{"formula": "Fr₂RuCl₆", "sg": "Fm3̄m, No. 225", "xc": "r²SCAN+rVV10", "magnetic polarization J [T]": 0.086}
{"formula": "RbTlI2", "sg": "R-3m", "xc": "PBEsol", "remark": "doubtful: it relaxed to a cell whose proportions differ from the given one's by over 8%", "reciprocal of the direction-averaged inverse hole effective mass [m_0]": 1.253, "Hill-averaged shear modulus GH [GPa]": 5.96, "E_VRH [GPa]": 15.70, "Hill-averaged Poisson ratio": 0.316, "isotropic aggregate VP [km s⁻¹]": 2.096, "polycrystalline transverse sound velocity [km s⁻¹]": 1.087}